crystal	space group	system	method	electronic heat capacity coefficient γ [mJ/(mol K²)]
CrB-type NiB	-	applied [010]–[100] shear of +4.5%	PBEsol+DMFT	1.446
Hf4VN4	I4/m	-	PBEsol+DMFT	13.572
hexagonal PbRuO3	P63mc, no. 186	-	PBEsol+DMFT	19.905
cubic MoCu3S4	P-43m, no. 215	cell parameters taken from MoCu3Se4	PBEsol+DMFT	42.928
tetragonal Fe5Si7	I4mm, no. 107	-	PBEsol+DMFT	51.25
hexagonal Sr2NiCuSb2	P-6m2, no. 187	biaxial ε∥ = -2.4%, (0001) plane	PBEsol+DMFT	7.038
tetragonal TaFeGa5	P4/mmm, no. 123	-	PBEsol+DMFT	9.835
tetragonal ordered Al3Mo0.5W0.5Co2	I4/mmm, no. 139	-	PBEsol+DMFT	14.376
tetragonal Ni2In2SnSb	P-4m2, no. 115	-	PBEsol+DMFT	6.612
CoNi7B4	Cmm2	-	PBEsol+DMFT	27.56
TiZr2N	Immm	-	PBEsol+DMFT	7.872
tetragonal Cu2SiSe4	I-42m, no. 121	(101)-oriented surface, slab thickness = 4.7 Å	PBEsol+DMFT	20.629